Simulation summary

Tl3SeO4F (I4/mcm)
functional: LDA
volume of the conventional unit cell: 628.5 Å³
number of formula units Z: 4

InAlS$_{3}$ (No. 161)
functional: SevenNet-0 (machine-learned potential)
volume of the conventional unit cell (hexagonal axes): 595.0 Å³
number of atoms in the cell: 30
volume per atom: 19.83 Å³

MgCdCu$_{2}$ (No. 225)
functional: HSE06
volume of the conventional unit cell: 253.5 Å³
number of formula units Z: 4

MoFe2 Laves phase (P63/mmc)
functional: r2SCAN
volume of the conventional unit cell (12 atoms): 156.5 Å³
volume per atom: 13.04 Å³

Au3Cu (P63/mmc)
functional: WC
volume of the conventional unit cell (Z = 2): 128.3 Å³

C3H5NS2 (P-1)
functional: r²SCAN+rVV10
volume of the conventional unit cell: 237.6 Å³
number of formula units Z: 2
volume per atom: 10.80 Å³

Mn₂YGeN (Cmcm, No. 63)
functional: r2SCAN
volume of the conventional unit cell (20 atoms): 300.6 Å³

RbNaBr$_{2}$ (No. 129)
functional: r2SCAN
volume of the conventional unit cell: 293.0 Å³
number of formula units Z: 2